[LDA] cubic Nb4Mn4Ni4Al3Ga (P-43m): density of states within about 0.4 eV of the Fermi level = 0.828 states/eV per atom, energy of mixing from NbMnNiAl and NbMnNiGa in the F-43m structure = -0.053 meV/atom